Simulation summary

Tl5Te2Cl (I4/mcm) by r2SCAN+rVV10 -> per-atom electron population of the occupied Tl(6s) states 1.8, VBM-referenced center of mass of the occupied Tl 6s partial DOS -5.35 eV, per-atom electron population of the occupied Tl(6p) states 1.1, per-atom electron population of the occupied Te(5s) states 1.7, VBM-referenced center of mass of the occupied Te 5s partial DOS -10.87 eV, per-atom electron population of the occupied Te(5p) states 4.3